Computed values

amorphous La₂O₃, Na-on-La substitution, mean over sites
functional: DFT-HSE06
remark: this method missed its lab check; a learned potential made the glass
vertical defect level above Ev, charge state -1 to -2: 2.67 eV
vertical trap depth below the conduction band edge for q = -1 → -2: 2.08 eV